| formula | space group | method | remark | total moment μ$_{tot}$ [μB per formula unit] |
|---|---|---|---|---|
| Mg3 Mn3 Se2 Te4 | #156 | TASK | another spin order may be lower | 15.0 |
| Sb3 Te8 V1 | #166 | vdW-DF | another spin order may be lower | 1.42 |
| Al45 V7 | #12 | r²SCAN | - | 0.00 |
| Cd2 P1 Sb3 Sn2 | #5 | HSE | - | 0.00 |
| Cs6 O6 Pa1 | #148 | r²SCAN+rVV10 | - | 1.00 |
| Al3 Mn13 Ti8 | #12 | r²SCAN | - | 1.76 |
| Al3 Au1 Nb2 | #194 | r²SCAN | - | 0.00 |
| Y3Mg2TiS8 | R-3m | r²SCAN | the magnetic order is undecided | 1.00 |
| CaMnFeGe2 | I-4m2 | r²SCAN | - | 0.00 |
| C3 Sr2 | #58 | r²SCAN | - | 0.00 |
| Ge1 Mn2 | #216 | r²SCAN | - | 0.28 |
| Ca1 Ni5 | #191 | r²SCAN | - | 2.54 |
| La3CoTiO8 | Cmcm | PBE+U | another spin order may be lower | 4.00 |
| Cr2 Cu2 O5 S2 Sr3 | #139 | r²SCAN | - | 0.00 |
| Au1 C2 Sn1 Zr4 | #187 | r²SCAN | - | 0.52 |
| Fe2NbBr8 | C2/m | r²SCAN+U+rVV10 | - | 0.00 |
| Ag2 Al1 Sc8 | #12 | r²SCAN | - | 0.00 |
| O4 Si1 Ti1 | #216 | r²SCAN | - | 0.00 |
| Ag1 Cu1 Ga2 Se4 | #82 | HSE | - | 0.00 |
| SrSeO3 | P21/m | r²SCAN | - | 0.00 |
| BaGe2 | P6/mmm | r²SCAN | - | 0.00 |
| Ac1 Hf2 N3 | #164 | GGA-PBEsol | - | 0.00 |
| CaCuF6 | R-3 | r²SCAN | another spin order may be lower | 1.00 |
| C2 Ce1 N2 Zr3 | #11 | GGA-PBEsol | - | 0.00 |
| As1 F3 Pb3 | #156 | rev-vdW-DF2 | - | 0.00 |
| F6 Fe1 La1 | #225 | GGA-PBEsol | other calculations of this phase find no net moment | 5.00 |
| Hf1 Sb1 Sc1 | #139 | r²SCAN | - | 0.00 |
| Ga1 K1 O2 | #122 | r²SCAN | - | 0.00 |
| Ge2 La1 Pd2 | #139 | r²SCAN | - | 0.00 |
| Mn3 Ni1 | #221 | OFR2 | - | 1.09 |
| As8 Ba1 La9 S1 Se1 | #47 | r²SCAN+rVV10 | - | 0.00 |
| Bi1 C2 K1 O6 | #15 | HSE | - | 0.00 |